Calculated properties

| Crystal | Symmetry | Method | Result |
|---|---|---|---|
| AlN(000-1)–YPt$_2$ interface | - | r2SCAN | interface energy per unit area 1.67 J/m² |
| Cr$_3$Fe | No. 65 | r2SCAN | logarithmic volume derivative of the magnetic moment 1.69; bulk modulus (K) 85.2 GPa |
| Fe$_4$CoB$_2$P | No. 140 | HSE06 | calculated VBM–CBM gap 0.00 eV |
| Sr$_4$Pd$_3$In | No. 25 | r2SCAN | reflectance (λ = 450 nm) 41 %; reflectance (λ = 550 nm) 52 %; reflectance (λ = 633 nm) 54 %; reflectance (λ = 650 nm) 53 % |